Simulation summary

| compound | space group | theory | F_vib including zero-point energy at 50 K [meV atom⁻¹] | F_vib including zero-point energy at 100 K [meV atom⁻¹] | F_vib including zero-point energy at 200 K [meV atom⁻¹] | F_vib including zero-point energy at 298 K [meV atom⁻¹] | F_vib including zero-point energy at 600 K [meV atom⁻¹] | F_vib including zero-point energy at 1000 K [meV atom⁻¹] |
|---|---|---|---|---|---|---|---|---|
| fluorapatite (calcium fluoride phosphate) | - | r²SCAN | 81 | 80 | 71 | 55 | -26 | -186 |
| CaZnO2 | Pnma | r²SCAN | 54 | 53 | 43 | 24 | -72 | -256 |